First-principles data

Calculations on RbPO3 in P2_1/c with HSE06 with spin-orbit coupling where it matters, averaged at 300 K, over all directions yield a ⟨m_h*⟩ (HSE06) of 12.34 m_e.